Simulation summary

| Crystal | Symmetry | Functional | Result |
|---|---|---|---|
| NaPt2BeAs | I4/mmm | r2SCAN+rVV10 | unit cell volume (Z = 4) 317.0 Å³ |
| Sn2Mo2S7Se | P3m1 | DFT (LDA) | unit cell volume 232.1 Å³; number of formula units Z 1; volume per atom 19.34 Å³ |